First-principles data

| formula | space group | method | remark | result |
|---|---|---|---|---|
| AlMn₃ | P4/mmm | PBEsol | - | conventional cell volume 44.14 Å³; number of atoms in the cell 4; volume per atom 11.03 Å³ |
| Bi2Sb2S3Te3 | R3m | SevenNet-0+D3(BJ) (machine-learned potential) | - | conventional cell volume (hexagonal axes) 850.7 Å³; number of formula units Z 3; volume per atom 28.36 Å³ |
| Ba₆SbB₃S₁₂ | P2₁/c | BLYP | it relaxed far from the starting structure | conventional cell volume (88 atoms) 2520 Å³ |
| K₂CsAs | Fm-3m | r2SCAN+rVV10 | - | conventional cell volume (16 atoms) 548.0 Å³ |
| Cu₂SrGeSe₂S₂ | P3₁21 | r2SCAN | - | conventional cell volume 536.4 Å³; number of atoms in the cell 24 |
| Au₂SCl₂ | P-1 | r2SCAN+rVV10 | - | conventional cell volume (10 atoms) 222.1 Å³; volume per atom 22.21 Å³ |
| Cu₂Li₃SbO₆ | C2/m | r2SCAN | - | conventional cell volume 232.3 Å³; number of formula units Z 2; volume per atom 9.680 Å³ |
| Sn₃CdO₄ | P4mm | rev-vdW-DF2 | - | conventional cell volume 144.3 Å³; number of atoms in the cell 8 |
| CsAsN₂ | Fd-3m | PBEsol | doubtful: two programs disagree under PBEsol | conventional cell volume (Z = 8) 535.8 Å³; volume per atom 16.74 Å³ |
| InAlN2 | Pmn21 | LDA | - | conventional cell volume (8 atoms) 99.72 Å³; volume per atom 12.46 Å³ |
| Cu₃Co | I4/mmm | EAM (force field) | - | conventional cell volume (Z = 2) 93.14 Å³ |
| Sc₂LaO₄I | P4/mmm | r2SCAN | - | conventional cell volume 137.9 Å³; number of atoms in the cell 8 |
| HgZn₂CdS₄ | I-4 | PET-MAD-S 1.6 (machine-learned potential) | - | conventional cell volume 358.6 Å³; number of formula units Z 2 |
| SiAs2S5 | P212121 | r2SCAN+rVV10 | - | conventional cell volume 849.3 Å³; number of formula units Z 4 |
| PdNiLaAs₂ | F222 | PBEsol | - | conventional cell volume (20 atoms) 358.7 Å³; volume per atom 17.94 Å³ |
| ZnCa₃P | Pnma | r2SCAN+rVV10 | - | conventional cell volume 550.4 Å³; number of atoms in the cell 20 |